[DFT (PBEsol)] lanthanum manganese zinc nitride La6MnZnN2 [I4/mmm], under biaxial strain of +1.2% in the (110) plane: out-of-plane strain ε_⊥ for the (110) orientation = -0.979 %
[hybrid DFT (HSE06)] potassium metaniobate (KNbO3) [P4mm], under biaxial strain of -2% in the (110) plane: out-of-plane strain ε_⊥ for the (110) orientation = 1.284 %